## BiPb6Ca3Sb2 in No. 12
DFT-HSE06 results
cell volume (Z = 2): 713.5 Å³
volume per atom: 29.73 Å³

## BeNa2SiO4 in No. 14
DFT-r2SCAN results
volume of the conventional unit cell: 343.4 Å³
number of atoms in the cell: 32

## SnAg2Te2Se in No. 9
DFT-r2SCAN results
unit cell volume (Z = 4): 753.8 Å³
volume per atom: 31.41 Å³

## FeYBaO4 in No. 62
r2SCAN+U results
unit-cell volume: 770.6 Å³
number of atoms in the cell: 56

## RuMoTi2N4 in No. 187
DFT-r2SCAN results
volume of the unit cell: 79.10 Å³
number of formula units Z: 1

## ZnO in F-43m
PBEsol+U results
cell volume V (8 atoms): 94.85 Å³

## ZnMgO2 in No. 141
DFT-PBEsol results
conventional cell volume (16 atoms): 152.5 Å³
volume per atom: 9.531 Å³

## ScPd7Ga2 in I4/mmm
DFT-r2SCAN results
unit cell volume (Z = 2): 321.1 Å³

## β-GaNi
DFT-PBEsol results
unit cell volume (Z = 1): 23.91 Å³

## Ga2ZnCuIr4 in No. 123
DFT-r2SCAN results
volume of the unit cell: 108.2 Å³
number of formula units Z: 1

## Mg3Sc4Zr in P4/mmm
DFT-PBEsol results
unit cell volume (Z = 1): 182.6 Å³
volume per atom: 22.83 Å³

## PtCuBe2 in I4/mmm
DFT-r2SCAN results
volume of the conventional unit cell: 170.1 Å³
number of atoms in the cell: 16

## BeCdF4 in No. 141
DFT-r2SCAN results
unit cell volume: 282.7 Å³
number of atoms in the cell: 24
volume per atom: 11.78 Å³

## Nb2W2S7Se in No. 6
PBE+D3(BJ) results
unit cell volume: 220.2 Å³
number of atoms in the cell: 12
volume per atom: 18.35 Å³

## CoCs2Br4 in No. 62
r2SCAN+rVV10 results
unit cell volume: 1021 Å³
number of atoms in the cell: 28
volume per atom: 36.48 Å³

## AgCuAl2 in R3m
DFT-PBEsol results
unit cell volume (hexagonal axes): 177.7 Å³
number of formula units Z: 3
volume per atom: 14.80 Å³

## Al3GaO6 in No. 8
SevenNet-l3i5 (machine-learned potential) results
volume of the conventional unit cell: 200.5 Å³
number of formula units Z: 2

## δ-tungsten mononitride
DFT-PBEsol results
conventional cell volume (2 atoms): 20.16 Å³

## AsNS2Cl6 in No. 71
HSE06+D3 results
conventional cell volume: 517.2 Å³
number of formula units Z: 2
volume per atom: 25.86 Å³

## ZrTiO4 in C2/m
SevenNet-l3i5 (machine-learned potential) results
conventional cell volume (24 atoms): 318.7 Å³

## In2SnTe in Pmn21
DFT-PBEsol results
cell volume: 287.6 Å³
number of formula units Z: 2

## Ca3Ag4Al7 in C2/m
DFT-r2SCAN results
cell volume V: 560.3 Å³
number of formula units Z: 2

## ZrSeS in No. 164
rev-vdW-DF2 results
conventional cell volume: 284.0 Å³
number of atoms in the cell: 12
volume per atom: 23.66 Å³

## LaPt2Ge in Pnma
DFT-r2SCAN results
unit cell volume: 319.5 Å³
number of atoms in the cell: 16